Computed values

When N vacancy in antiperovskite Ca3BiN (space group Pm-3m) (in the growth that favours it most) is calculated with r2SCAN with HSE06 band edges (remark: further charges may be stable), the E_form (E_F at midgap) is -0.39 eV.
When La10OSe14 (space group I41/acd) (on the r2SCAN+rVV10 structure) is calculated with r2SCAN0, the calculated minimum vertical gap between the valence and conduction bands is 3.25 eV.
When Ba3Lu2MoO9 (space group P-3m1) is calculated with r2SCAN + SOC, the SOC-induced valence-band spin splitting is 0.00 meV, the valence-band spin-splitting coefficient α is 0.00 eV Å, the conduction band spin-splitting energy is 0.00 meV and the spin-splitting coefficient α_CB is 0.00 eV Å.
When the (311) surface of rock salt AgCl (space group Fm-3m) (top layer half a plane of Ag, then Cl) is calculated with r2SCAN, the average surface stress (f_xx + f_yy)/2 (positive in tension) is 0.0 N/m.